crystal; symmetry; system; theory; zero phonon line (hole capture at charge -1) [eV]; relaxation energy (hole capture at charge -1) [eV]; mean phonon energy (hole capture at charge -1) [meV]; lower bound on the Huang Rhys factor (hole capture at charge -1); classical barrier to nonradiative capture (hole capture at charge -1) [eV]; emission peak if radiative (hole capture at charge -1) [eV]
SiO2; Cc; N on O's site, site 4a at 0.44 0.44 0.02; r2SCAN with HSE06 band edges; 3.79; 1.30; 100; 13.0; 1.19; 2.49